r2SCAN predicts that BaS2 (space group C2/c) has a cell volume of 357.6 Å³ and a number of formula units Z of 4. r2SCAN predicts that hexagonal Ti2In (space group P63/mmc) has a volume of the conventional unit cell (6 atoms) of 110.3 Å³. r²SCAN+rVV10 predicts that PbZnS2 (space group P63mc) has a unit cell volume of 189.5 Å³, a number of atoms in the cell of 8 and a volume per atom of 23.69 Å³. r2SCAN predicts that Ba3SnO4 (space group Amm2) has a volume of the conventional unit cell of 323.5 Å³, a number of formula units Z of 2 and a volume per atom of 20.22 Å³.